{"formula": "La₄Ti₃O₁₂ (101̄4)/CuBSe₂ (101) junction", "xc": "r2SCAN+rVV10", "work of separation [J m-2]": 1.10, "minimum atom–atom distance between film and substrate [Å]": 1.37, "interfacial dipole [eV]": -1.84}
{"formula": "Zr₂BBi", "sg": "P6₃/mmc, no. 194", "xc": "r2SCAN", "asymmetry parameter of the electric field gradient at Bi": 0.00, "magnitude of the Bi quadrupole coupling constant [MHz]": 696, "maximum bismuth nuclear quadrupole resonance (NQR) frequency [MHz]": 116}